Calculated properties

Compound & Symmetry & System & Method & Mean nearest-neighbor La–O bond distance [Å] & Mean nearest-neighbor Gd–O bond distance [Å] \\
\hline
La$_{0.75}$Gd$_{1.25}$O$_{3}$ & Ia-3, no. 206 & statistically disordered mixed crystal & r2SCAN & 2.43 & 2.34 \\